Calculated properties

Within rev-vdW-DF2, PtPd₂Al in P4/mmm is found to have an elastic tensor component C13 of 164.5 GPa, an elastic tensor component C33 of 257.7 GPa, an elastic tensor component C44 of 99.27 GPa, a Voigt-Reuss-Hill Poisson ratio ν_VRH of 0.338, a polycrystalline longitudinal elastic wave velocity vl of 4.859 km s⁻¹ and a speed of sound (shear waves, polycrystal) of 2.406 km s⁻¹. the cubic Cu₃TaS₄(110)/tetragonal CuGaS₂(110) interface was studied in r2SCAN+rVV10, where its interfacial work of separation equals 0.809 J/m^2, its minimum interfacial distance equals 2.18 Å and its interface dipole potential step ΔV equals -0.341 eV. Within HSE06 + spin-orbit coupling, the In₀.₅₆₂₅Al₀.₂₅Ga₀.₁₈₇₅As–GaSb heterointerface, pseudomorphic on In₀.₆Ga₀.₄As(001) is found to have a conduction band lineup (second layer measured from the first layer) of 0.671 eV, a valence band lineup (first layer measured from the second layer) of -0.952 eV, a computed Eg(first layer) of 0.954 eV and a computed Eg(second layer) of 0.672 eV. Within r²SCAN, Sr4La4Al6WSiO24 in P4mm is found to have a formation enthalpy of -3.36 eV per atom.